DFT results

r²SCAN predicts that Sc2MnAl (P4/mmm) has an EFG V_zz (Sc) of -0.35 ×10²¹ V/m², an asymmetry parameter η of the Sc EFG tensor of 0.00, a modulus of the scandium nuclear quadrupole coupling e²Qq/h of 1.84 MHz, a highest Sc NQR frequency of 0.394 MHz, an EFG V_zz (Mn) of 1.47 ×10²¹ V/m² and an asymmetry parameter η of the Mn EFG tensor of 0.00.